zinc selenide, +1.5% uniaxial strain along [111] | GAM | calculated smallest valence-to-conduction band gap at the same k-point 1.099 eV [observed: unstrained ZnSe (zincblende, F-43m): band gap 2.7 eV (298 K)]
BiMgRb (P4/nmm, #129), (100) surface plane, 9.9 Å film | revTPSS | calculated smallest valence-to-conduction band gap at the same k-point 0.635 eV